Calculated properties

At the PBEsol level, LaZn3 (space group Pm-3m, #221) shows an electronic DOS in a window of about ±0.2 eV centered on the Fermi energy of 0.932 states/eV per atom, a directionally averaged bare plasma frequency of 4.428 eV and an orientation-averaged ρλ product of 11.32 10⁻¹⁶ Ω m².
At the PBE level, CdO (space group Fm-3m) (remark: doubtful) shows an electronic DOS in a window of about ±0.2 eV centered on the Fermi energy of 0.039 states/eV per atom.
According to AM05, Ti2AlN (space group P63/mmc) (-3% biaxial strain in the (0001) plane) has an electronic DOS in a window of about ±0.2 eV centered on the Fermi energy of 0.442 states/eV per atom, a strain-induced change in total energy of 27.89 meV atom⁻¹ and an average in-plane stress (σxx + σyy)/2 (tensile > 0) of -12.10 GPa.
According to PBEsol, RuAlN2 (space group P-4m2, #115) has an electronic DOS in a window of about ±0.2 eV centered on the Fermi energy of 0.650 states/eV per atom, a ⟨vF⟩ of 2.548 10⁵ m/s, a spin polarization near the Fermi level of -57.96 %, a GH of 71.83 GPa, a VRH Young's modulus of 195.0 GPa and an elastic tensor component C11 of 313.5 GPa.